First-principles data

Q: What does PBE+U give for IrVSr2O6 (C2/m)?
A: The conventional cell volume is 243.0 Å³, the number of atoms in the cell is 20 and the volume per atom is 12.15 Å³.

Q: What does PET-OMat-S (machine-learned potential) give for CoMnSi (Pnma)?
A: The conventional cell volume (Z = 4) is 143.3 Å³.

Task: estimate the r2SCAN0 result for barium zincate (P3121).
Answer: conventional cell volume (Z = 3) 199.2 Å³ and volume per atom 16.60 Å³

Q: What does DFT (r2SCAN) give for YFe (Cmcm)?
A: The conventional cell volume (8 atoms) is 176.6 Å³.

Q: What does DFT (PBEsol) give for ZnTl2SiTe4 (I-42m)?
A: The conventional cell volume (16 atoms) is 465.5 Å³.

Task: estimate the DFT (r2SCAN) result for TaTh2AlSrO9 (P21).
Answer: conventional cell volume 342.2 Å³ and number of atoms in the cell 28

Q: What does r2SCANh give for InMg11Se4S8 (P1)?
A: The conventional cell volume is 1157 Å³, the number of formula units Z is 2 and the volume per atom is 24.10 Å³.

Task: estimate the RPBE result for LiNbO3-type lithium tantalate.
Answer: conventional cell volume (hexagonal axes) 333.4 Å³ and number of atoms in the cell 30

Q: What does DFT (r2SCAN) give for Ti3WPt2 (P4/mmm)?
A: The conventional cell volume is 94.16 Å³, the number of formula units Z is 1 and the volume per atom is 15.69 Å³.

Task: estimate the DFT (r2SCAN) result for Pt4BaP6 (R-3).
Answer: conventional cell volume (hexagonal axes, Z = 3) 589.1 Å³

Task: estimate the AM05 result for BiPd4In4Sb3 (P-43m).
Answer: conventional cell volume (12 atoms) 271.0 Å³

Q: What does DFT (r2SCAN) give for HfMn3Rh4 (Im-3m)?
A: The conventional cell volume (Z = 2) is 236.8 Å³.

Task: estimate the SevenNet-0 (machine-learned potential) result for Al2HgBa2O6 (R-3m).
Answer: conventional cell volume (hexagonal axes, 33 atoms) 573.9 Å³ and volume per atom 17.39 Å³

Q: What does DFT (r2SCAN) give for beta-lutetium pyrosilicate?
A: The conventional cell volume is 275.9 Å³ and the number of formula units Z is 2.

Task: estimate the PET-MAD-S 1.6 (machine-learned potential) result for cadmium polonide (F-43m).
Answer: conventional cell volume (8 atoms) 303.9 Å³

Q: What does DFT (PBEsol) give for Au2IrAg3 (P4/mmm)?
A: The conventional cell volume (6 atoms) is 97.38 Å³.

Q: What does GFN1-xTB (tight binding) give for NiCo2RuSi8 (Cm)?
A: The conventional cell volume (24 atoms) is 352.9 Å³.

Task: estimate the DFT (r2SCAN) result for AlGaO3 (R32).
Answer: conventional cell volume (hexagonal axes, 30 atoms) 272.1 Å³ and volume per atom 9.070 Å³

Q: What does DFT (PBEsol) give for ZnAgCd2 (Pm)?
A: The conventional cell volume is 71.46 Å³, the number of formula units Z is 1 and the volume per atom is 17.86 Å³.

Task: estimate the hybrid DFT (HSE06) result for MgScTi (P4/nmm).
Answer: conventional cell volume 127.2 Å³ and number of atoms in the cell 6

Q: What does PBE+D3(BJ) give for ZrS2 (P-3m1)?
A: The conventional cell volume is 65.34 Å³ and the number of formula units Z is 1.

Task: estimate the DFT (r2SCAN) result for Hf3GeB4 (R-3m).
Answer: conventional cell volume (hexagonal axes) 291.1 Å³, number of formula units Z 3 and volume per atom 12.13 Å³

Task: estimate the MACE-MPA-0 (machine-learned potential) result for RhCu2 (I4/mmm).
Answer: conventional cell volume (Z = 2) 77.24 Å³

Task: estimate the SevenNet-l3i5 (machine-learned potential) result for Bi2RuKO6 (R3).
Answer: conventional cell volume (hexagonal axes) 477.2 Å³ and number of formula units Z 3

Q: What does SevenNet-l3i5+D3(BJ) (machine-learned potential) give for ScGaO3 (P3m1)?
A: The conventional cell volume (5 atoms) is 59.26 Å³.

Q: What does DFT (r2SCAN) give for Al4Pa (Cmmm)?
A: The conventional cell volume is 372.0 Å³ and the number of formula units Z is 4.

Q: What does DFT-LDA give for L12 TaRh3 (Pm-3m)?
A: The conventional cell volume is 55.94 Å³, the number of formula units Z is 1 and the volume per atom is 13.98 Å³.

Q: What does DFT (r2SCAN) give for La3Rh2Ga3 (P-62m) (remark: doubtful: this method may have relaxed the cell to another structure than the given one)?
A: The conventional cell volume (Z = 1) is 198.3 Å³ and the volume per atom is 24.79 Å³.

Q: What does rigid-ion Morse (force field) give for lithium niobate-type zinc metagermanate?
A: The conventional cell volume (hexagonal axes, 30 atoms) is 283.4 Å³.

Task: estimate the r2SCAN+rVV10 result for Hg3GeO2F6 (P-3m1).
Answer: conventional cell volume (Z = 1) 191.8 Å³

Task: estimate the DFT (r2SCAN) result for NiGeN2 (P63/mmc).
Answer: conventional cell volume (Z = 2) 82.14 Å³ and volume per atom 10.27 Å³

Task: estimate the PBE+U result for PbNi2LiF9 (C2/c).
Answer: conventional cell volume 648.4 Å³, number of atoms in the cell 52 and volume per atom 12.47 Å³